First-principles data

formula & symmetry & method & remark & magnetic moment per formula unit [μB] \\
\hline
Zr$_{2}$V$_{4}$Al$_{3}$N$_{3}$ & C2/c & r²SCAN & - & 0.00 \\
KNaO & Fddd & r²SCAN & - & 0.00 \\
CrRh$_{3}$Zn$_{2}$ & P4/mmm & PBEsol & doubtful; other calculations of this phase find no net moment & 2.14 \\
InFeB$_{2}$O$_{6}$ & R$\bar{3}$ & HSE06 & not the ground state & 5.0 \\
TaFeP & Pnma & PBE & - & 0.00 \\
PbO & P2$_{1}$/c & r²SCAN+rVV10 & - & 0.00 \\
PbSn$_{2}$Se$_{3}$ & Cmc2$_{1}$ & r²SCAN+rVV10 & - & 0.00 \\
Na$_{2}$MoO$_{4}$ & Pnma & PBEsol & - & 0.00 \\
KBiO$_{3}$ & R$\bar{3}$ & HSEsol & - & 0.00 \\
Cu$_{3}$WO$_{6}$ & Pa$\bar{3}$ & HSE06 & - & 0.00 \\
V2Sn3Te10 & C2/m & PBEsol & another spin order may be lower & 1.54 \\
β-BiFeO$_{3}$ & - & r²SCAN+rVV10 & - & 0.00 \\